Calculated properties

InTi3Se6 [R-3] by r2SCAN => dimensionless electron–phonon coupling (EPC) strength λ 0.35, proportion of the total e-ph coupling strength λ carried by the three lowest-lying branches 7 %, Tc 0.00 K, superconducting Tc from anisotropic theory 0.15 K, electronic specific heat coefficient γ including electron-phonon enhancement 14 mJ/(K² mol of formula units), Fermi-level density of states g(EF) summed over spin 0.43 per eV per atom
HfNiCuSi₂ [I4̄m2] by PBEsol + spin-orbit coupling => dimensionless electron–phonon coupling (EPC) strength λ 0.19, proportion of the total e-ph coupling strength λ carried by the three lowest-lying branches 35 %, Tc 0.00 K, superconducting Tc from anisotropic theory 0.00 K, electronic specific heat coefficient γ including electron-phonon enhancement 3.7 mJ/(K² mol of formula units), Fermi-level density of states g(EF) summed over spin 0.27 per eV per atom
Ta₂Te₃ [C2/m] by PBEsol + spin-orbit coupling => dimensionless electron–phonon coupling (EPC) strength λ 0.43, proportion of the total e-ph coupling strength λ carried by the three lowest-lying branches 17 %, Tc 0.32 K, superconducting Tc from anisotropic theory 0.38 K, McMillan Tc 0.38 K, Tc^AD 0.38 K
ZrW2 [Fd-3m] by PBEsol + spin-orbit coupling => dimensionless electron–phonon coupling (EPC) strength λ 0.22, proportion of the total e-ph coupling strength λ carried by the three lowest-lying branches 18 %, Tc 0.00 K, superconducting Tc from anisotropic theory 0.00 K, electronic specific heat coefficient γ including electron-phonon enhancement 4.1 mJ/(K² mol of formula units), Fermi-level density of states g(EF) summed over spin 0.47 per eV per atom; vs measured: superconducting temperature 2.16 K
BaPtSi3 [I4mm] by r2SCAN => dimensionless electron–phonon coupling (EPC) strength λ 0.52, proportion of the total e-ph coupling strength λ carried by the three lowest-lying branches 20 %, Tc 2.0 K, superconducting Tc from anisotropic theory 2.2 K, McMillan Tc 2.3 K, Tc^AD 2.3 K; vs measured: electron–phonon coupling constant 0.5 (BaNiSn3 type), superconducting temperature 2.25 K (BaNiSn3 type)
Bi₄InSe₇ [P3̄m1] by PBEsol + spin-orbit coupling => dimensionless electron–phonon coupling (EPC) strength λ 3.18, proportion of the total e-ph coupling strength λ carried by the three lowest-lying branches 17 %, Tc 18 K, superconducting Tc from anisotropic theory 19 K, McMillan Tc 14 K, Tc^AD 18 K
CaSn [Cmcm] by r2SCAN => dimensionless electron–phonon coupling (EPC) strength λ 0.29, proportion of the total e-ph coupling strength λ carried by the three lowest-lying branches 39 %, Tc 0.00 K, superconducting Tc from anisotropic theory 0.00 K, electronic specific heat coefficient γ including electron-phonon enhancement 2.3 mJ/(K² mol of formula units), Fermi-level density of states g(EF) summed over spin 0.39 per eV per atom
Sc₃AlO [Pm3̄m] by r2SCAN => dimensionless electron–phonon coupling (EPC) strength λ 0.41, proportion of the total e-ph coupling strength λ carried by the three lowest-lying branches 25 %, Tc 0.53 K, superconducting Tc from anisotropic theory 0.80 K, McMillan Tc 0.60 K, Tc^AD 0.61 K